Computed values

crystal & space group & case & theory & remark & result \\
\hline
La15Mg4In & P4/mmm & - & r2SCAN & - & mean La Bader volume 34.0 Å³; mean Mg Bader volume 30.2 Å³; mean In Bader volume 40.7 Å³ \\
AlCoGaO4 & P4122 & at T = 300 K & r²SCAN+U & - & wavenumber below which modes carry 50% of the heat in a polycrystal with 100 nm grains 96 1/cm; wavenumber below which modes carry 90% of the heat in a polycrystal with 100 nm grains 218 1/cm \\
α-gallium(III) nitride & - & native Ga interstitial & HSE06 & further charges may be stable & zero-phonon line (ZPL) for hole capture at q = +2 2.02 eV; d_FC (hole capture, initial charge state +2) 0.70 eV; avg. phonon energy (h⁺ capture at q = +2) 70 meV; lower-bound Huang-Rhys factor for capture of a hole by the defect with charge +2 9.9; classical activation energy for non-radiative capture of a hole by the defect with charge +2 0.63 eV; luminescence peak if a centre of charge +2 captures a hole radiatively 1.32 eV \\
Ba4O12Pa3V & Im-3m & - & r2SCAN & - & Ba-5d N(E_F) per eV per Ba atom 0.11; Pa-6d N(E_F) per eV per Pa atom 0.002; Pa-5f N(E_F) per eV per Pa atom 4.10; V-3d N(E_F) per eV per V atom 0.038; O-2p N(E_F) per eV per O atom 0.004 \\